Calculated properties

Formula, Space group, Functional, Remark, Result
Cu₂HgSnSe₃S, No. 8, r2SCAN + SOC, "The undoped crystal's own electrons and holes change the coefficient by 10 μV/K or more up to 10¹⁹ per cm³ at 300 K, up to 10²⁰ at 600 K and up to 10²⁰ at 900 K, and the second set's often at heavier doping and lower temperature too. Those values, of which some even have their sign reversed, hang on the gap, and on giving electrons and holes the same relaxation time. r2SCAN can close a real gap. HSE06 gives these bands a gap of 0.40 eV", "electrical conductivity per relaxation time σ/τ of the undoped material in its most conductive direction at 300 K 0.90 ×10¹⁸ per Ω m s; electrical conductivity per relaxation time σ/τ of the undoped material in its most conductive direction at 600 K 2.5 ×10¹⁸ per Ω m s; electrical conductivity per relaxation time σ/τ of the undoped material in its most conductive direction at 900 K 4.9 ×10¹⁸ per Ω m s; undoped electrical conductivity normalised by relaxation time τ (second principal axis, 300 K) 0.69 ×10¹⁸ per Ω m s; undoped electrical conductivity normalised by relaxation time τ (second principal axis, 600 K) 2.1 ×10¹⁸ per Ω m s; undoped electrical conductivity normalised by relaxation time τ (second principal axis, 900 K) 4.5 ×10¹⁸ per Ω m s"
Th3P4-type Th₃As₄, -, r2SCAN+rVV10, -, K/G 1.82; longitudinal sound velocity v_L 4.38 km s⁻¹; sound velocity v_T (shear mode) 2.46 km s⁻¹; average sound speed v_avg 2.74 km s⁻¹; Debye temperature (Θ_D) 279 K; minimum lattice thermal conductivity 0.61 W m⁻¹ K⁻¹
YAsS₃, No. 40, r2SCAN+rVV10, -, E_f -1.22 eV per atom
Sr2LaTaO6, R-3, HSE06, -, computed E_g 5.19 eV
TiNbCrMnNi, No. 123, r2SCAN, -, crystal density 7.47 g cm⁻³; decomposition energy (negative if stable) 115 meV per atom; cohesion energy 4.56 eV per atom; DOS(E_F) 0.44 per eV per atom
PdAu6Zn2, C2/m, r2SCAN, -, absolute value of eQV_zz/h at the zinc nucleus 14.8 MHz; highest zero-field quadrupole resonance frequency of the Zn nuclei 4.30 MHz
"trigonal Ag₂F(101̄0)/cubic ZnSe(100) interface, coincidence cell 2", -, r2SCAN+rVV10, -, shortest nearest-neighbor distance across the interface 1.99 Å; interface dipole 0.462 eV
Ti₁₀GeBi₆, No. 162, r2SCAN, -, Ti-3d N(E_F) per eV per Ti atom 1.00; Ge-4s N(E_F) per eV per Ge atom 0.007; Ge-4p N(E_F) per eV per Ge atom 0.044; Bi-6s N(E_F) per eV per Bi atom 0.006; Bi-6p N(E_F) per eV per Bi atom 0.070
La₅Cu₂Sb, No. 140, r2SCAN, -, net spin magnetisation including spin-orbit coupling 0.52 μB per formula unit
SrZn2P2, P-3m1, r2SCAN + SOC, "The undoped crystal's own electrons and holes change the coefficient by 10 μV/K or more up to 10¹⁸ per cm³ at 900 K, and the second set's often at heavier doping and lower temperature too. Those values hang on the gap, and on giving electrons and holes the same relaxation time. r2SCAN usually makes a gap too narrow. HSE06 gives these bands a gap of 1.45 eV", Seebeck coefficient along a at zero doping and T = 600 K -259 μV K⁻¹; Seebeck coefficient along a at zero doping and T = 900 K -223 μV K⁻¹; undoped c-axis Seebeck coefficient at 600 K 459 μV K⁻¹; undoped c-axis Seebeck coefficient at 900 K 419 μV K⁻¹
K₂Mg₃SnP₄, No. 21, PBEsol, doubtful, hole effective mass (harmonic mean over directions) 0.662 m_e
BeSiAs₂, No. 26, HSE06, -, computed E_g 1.22 eV
Nb₂RuAu, No. 139, r2SCAN, -, electronic DOS at the Fermi energy 0.76 per eV per atom
LiHgPdF₆, No. 102, r2SCAN, -, energy above the hull (EAH) 56 meV per atom; cohesion energy 3.13 eV per atom; crystal density 5.96 g cm⁻³; spin-orbit-corrected formation energy per atom -1.861 eV per atom
Rh2ZnAl8, C2/m, r2SCAN, -, volume-normalized absorption cross section of a small nanosphere in water (400–700 nm) 9.9 μm²/μm³; volume-normalized absorption cross section of a small nanosphere in water (700–1350 nm) 4.2 μm²/μm³
BaSrY₂S₅, No. 11, r2SCAN, -, cell volume per atom 26.9 Å^3/atom